First-principles data

formula; symmetry; method; remark; formation energy [eV per atom]
tetragonal Al2GaN4Sc; I-4m2, no. 119; BLYP; doubtful: it includes the strain energy of another functional's geometry; -1.15
cubic InPtSc2; Fm-3m, no. 225; DFT-r2SCAN; -; -0.85
rhombohedral AlCo2Fe2; R-3m, no. 166; DFT-r2SCAN; -; -0.30
orthorhombic AuH3K4; Fmmm, no. 69; DFT-PBEsol; -; -0.14